Li2CuAs (space group P63/mmc) / DFT-r2SCAN / energy above hull: 0.0 meV/atom / cohesive energy: 3.07 eV/atom / states at Fermi level: 0.08 per eV per atom / unenhanced Sommerfeld coefficient: 0.80 mJ/(mol K²) / density: 4.27 g/cm³
LiMgPd4Sn2 (space group R-3m) / DFT-r2SCAN / energy above hull: 0.0 meV/atom / cohesive energy: 3.93 eV/atom / states at Fermi level: 0.35 per eV per atom / unenhanced Sommerfeld coefficient: 6.64 mJ/(mol K²) / density: 8.89 g/cm³ / formation energy with spin-orbit coupling: -0.648 eV/atom
MnFeIrGe (space group Pmn21) / DFT-r2SCAN / energy above hull: 128 meV/atom / cohesive energy: 4.92 eV/atom / states at Fermi level: 0.50 per eV per atom / unenhanced Sommerfeld coefficient: 4.76 mJ/(mol K²) / density: 11.76 g/cm³ / formation energy with spin-orbit coupling: -0.186 eV/atom
Sr2MgIn4Ga3 (space group P-4m2) / DFT-r2SCAN / energy above hull: 37 meV/atom / cohesive energy: 2.76 eV/atom / states at Fermi level: 0.23 per eV per atom / unenhanced Sommerfeld coefficient: 5.3 mJ/(mol K²) / density: 5.67 g/cm³
Co5NiSe8 (space group F-43m), on the lattice of Co5NiS8 / PBEsol+DMFT / electronic heat capacity coefficient γ: 11.73 mJ/(mol K²)
amorphous 65.9SnO2·13.6In2O3·20.5MgO / r2SCAN+rVV10 (remark: a learned potential made the glass) / vibrational entropy at 300 K: 2.37 k_B per atom / zero-point energy: 67.4 meV/atom
InGaV2O8 (space group C2/m) / DFT-r2SCAN / mean linear thermal expansion coefficient at 300 K: 5.356 10⁻⁶/K / mean Grüneisen parameter at 300 K: 0.623 / heat capacity at constant pressure at 300 K: 217.3 J/(mol K) / entropy at 298.15 K: 212.6 J/(mol K)
Ti3TaFe (space group C2/m) / DFT-r2SCAN / energy above hull: 73 meV/atom / cohesive energy: 5.36 eV/atom / states at Fermi level: 1.12 per eV per atom / unenhanced Sommerfeld coefficient: 13.20 mJ/(mol K²) / density: 8.04 g/cm³ / formation energy with spin-orbit coupling: -0.025 eV/atom
CaAuSb (space group P63/mmc) / DFT-r2SCAN / energy above hull: 6 meV/atom / cohesive energy: 3.60 eV/atom / states at Fermi level: 0.04 per eV per atom / unenhanced Sommerfeld coefficient: 0.24 mJ/(mol K²) / density: 7.75 g/cm³ / formation energy with spin-orbit coupling: -0.923 eV/atom
Gd2CCl (space group P63/mmc) / r2SCAN, quasi-harmonic to first order, at constant pressure, with the electrons' part, if any / heat capacity at constant pressure at 300 K by r2SCAN: 93.6 J/(mol K)
MnP2O7 (space group P-1) / r2SCAN+U / isochoric heat capacity (50 K): 15 J/(mol K) / isochoric heat capacity (100 K): 49 J/(mol K) / isochoric heat capacity (200 K): 111 J/(mol K) / isochoric heat capacity (298 K): 152 J/(mol K) / isochoric heat capacity (600 K): 211 J/(mol K) / isochoric heat capacity (1000 K): 234 J/(mol K)
BaGe2P2 (space group P42mc) / DFT-r2SCAN / isochoric heat capacity (50 K): 38.0 J/(mol K) / isochoric heat capacity (100 K): 73.0 J/(mol K) / isochoric heat capacity (200 K): 104.0 J/(mol K) / isochoric heat capacity (298 K): 114.5 J/(mol K) / isochoric heat capacity (600 K): 122.0 J/(mol K) / isochoric heat capacity (1000 K): 123.5 J/(mol K)
Ru15IrSi16 (space group Fm-3m) / a learned potential, quasi-harmonic to first order, at constant pressure, without any electrons' part, on a structure that the potential relaxed and DFT didn't / heat capacity at constant pressure at 300 K by a learned potential: 714 J/(mol K)
Au2PdIn (space group P4/mmm) / DFT-r2SCAN / energy above hull: 2 meV/atom / cohesive energy: 3.65 eV/atom / states at Fermi level: 0.43 per eV per atom / unenhanced Sommerfeld coefficient: 4.08 mJ/(mol K²) / density: 14.63 g/cm³ / formation energy with spin-orbit coupling: -0.314 eV/atom
Ni2RhAl3 (space group P4/mmm) / DFT-r2SCAN / energy above hull: 16 meV/atom / cohesive energy: 5.08 eV/atom / states at Fermi level: 0.37 per eV per atom / unenhanced Sommerfeld coefficient: 5.22 mJ/(mol K²) / density: 6.80 g/cm³
Ti2CoNi (space group Amm2) / DFT-r2SCAN / energy above hull: 85 meV/atom / cohesive energy: 5.01 eV/atom / states at Fermi level: 0.79 per eV per atom / unenhanced Sommerfeld coefficient: 7.44 mJ/(mol K²) / density: 6.65 g/cm³
MnAs2S4 (space group C2/m) / r2SCAN+rVV10 / isochoric heat capacity (50 K): 45.5 J/(mol K) / isochoric heat capacity (100 K): 99.4 J/(mol K) / isochoric heat capacity (200 K): 147.0 J/(mol K) / isochoric heat capacity (298 K): 161.0 J/(mol K) / isochoric heat capacity (600 K): 170.8 J/(mol K) / isochoric heat capacity (1000 K): 173.6 J/(mol K)
DyHg (space group Pm-3m) / DFT-r2SCAN (remark: 4f levels left out) / energy above hull: 0.0 meV/atom / states at Fermi level: 0.72 per eV per atom / unenhanced Sommerfeld coefficient: 3.40 mJ/(mol K²) / density: 12.01 g/cm³ / formation energy with spin-orbit coupling: -0.617 eV/atom
Tb2Mn3Si5 (space group P4/mnc) / DFT-r2SCAN / energy above hull: 2 meV/atom / states at Fermi level: 0.39 per eV per atom / unenhanced Sommerfeld coefficient: 9.1 mJ/(mol K²) / density: 6.64 g/cm³ / net moment without 4f moments: 1.77 μB per formula unit
Au3TaS4 (space group P-43m) / DFT-PBEsol / lowest optical phonon at the zone centre (negative if imaginary): 29.22 cm⁻¹ / mean linear thermal expansion coefficient at 300 K: 10.32 10⁻⁶/K / mean Grüneisen parameter at 300 K: 0.849 / heat capacity at constant pressure at 300 K: 185.28 J/(mol K) / entropy at 298.15 K: 311.84 J/(mol K) / birefringence (extraordinary less ordinary index): 0.000
Tl2RhF6 (space group Fm-3m), -3% uniaxial strain along [110], other dimensions held / PBEsol+DMFT / electronic heat capacity coefficient γ: 22.149 mJ/(mol K²)
LiTl (space group Pm-3m) / DFT-PBEsol / mean linear thermal expansion coefficient at 300 K: 34.75 10⁻⁶/K / mean Grüneisen parameter at 300 K: 1.740 / heat capacity at constant pressure at 300 K: 49.62 J/(mol K) / entropy at 298.15 K: 82.68 J/(mol K)
BaAuSi3 (space group I4mm) / DFT-r2SCAN / energy above hull: 65 meV/atom / cohesive energy: 4.28 eV/atom / states at Fermi level: 0.23 per eV per atom / unenhanced Sommerfeld coefficient: 2.75 mJ/(mol K²) / density: 6.74 g/cm³ / formation energy with spin-orbit coupling: -0.403 eV/atom
Hg2CdSe3 (space group Cc) / r2SCAN+rVV10 / isochoric heat capacity (50 K): 76.2 J/(mol K) / isochoric heat capacity (100 K): 117.6 J/(mol K) / isochoric heat capacity (200 K): 139.8 J/(mol K) / isochoric heat capacity (298 K): 145.2 J/(mol K) / isochoric heat capacity (600 K): 148.8 J/(mol K) / isochoric heat capacity (1000 K): 149.4 J/(mol K)
amorphous 47.1TiO2·32.5HfO2·15.7WO3·4.7Ta2O5 / r2SCAN+rVV10 (remark: a learned potential made the glass) / vibrational entropy at 300 K: 2.33 k_B per atom / zero-point energy: 72.4 meV/atom
ZrNbCo (space group Ima2) / DFT-r2SCAN / energy above hull: 122 meV/atom / cohesive energy: 5.71 eV/atom / states at Fermi level: 1.00 per eV per atom / unenhanced Sommerfeld coefficient: 7.05 mJ/(mol K²) / density: 8.08 g/cm³
PdNb2O6 (space group C2/c) / DFT-r2SCAN / vibrational entropy (50 K): 10.8 J/(mol K) / vibrational entropy (100 K): 40.5 J/(mol K) / vibrational entropy (200 K): 110.7 J/(mol K) / vibrational entropy (298 K): 171.0 J/(mol K) / vibrational entropy (600 K): 305.1 J/(mol K) / vibrational entropy (1000 K): 414.0 J/(mol K)
Ca2Sc3Sn4 (space group P21/c) / DFT-r2SCAN / energy above hull: 0.0 meV/atom / cohesive energy: 4.03 eV/atom / states at Fermi level: 0.27 per eV per atom / unenhanced Sommerfeld coefficient: 5.76 mJ/(mol K²) / density: 4.88 g/cm³ / formation energy with spin-orbit coupling: -0.776 eV/atom
BaCo4As12 (space group Im-3) / DFT-r2SCAN / energy above hull: 58 meV/atom / cohesive energy: 3.61 eV/atom / states at Fermi level: 0.30 per eV per atom / unenhanced Sommerfeld coefficient: 12.1 mJ/(mol K²) / density: 7.19 g/cm³
CuCr2WO8 (space group Cmmm) / r2SCAN+U / energy above hull: 54 meV/atom / states at Fermi level: 0.41 per eV per atom / unenhanced Sommerfeld coefficient: 11.5 mJ/(mol K²) / density: 6.55 g/cm³ / states at Fermi level with spin-orbit coupling: 0.41 per eV per atom
CoGaSn (space group C2/m) / DFT-r2SCAN / energy above hull: 159 meV/atom / cohesive energy: 3.58 eV/atom / states at Fermi level: 0.35 per eV per atom / unenhanced Sommerfeld coefficient: 2.49 mJ/(mol K²) / density: 8.43 g/cm³ / formation energy with spin-orbit coupling: 0.035 eV/atom
Ag2Rh3O8 (space group C2/m) / DFT-r2SCAN / energy above hull: 95 meV/atom / cohesive energy: 4.06 eV/atom / states at Fermi level: 0.46 per eV per atom / unenhanced Sommerfeld coefficient: 14.0 mJ/(mol K²) / density: 6.72 g/cm³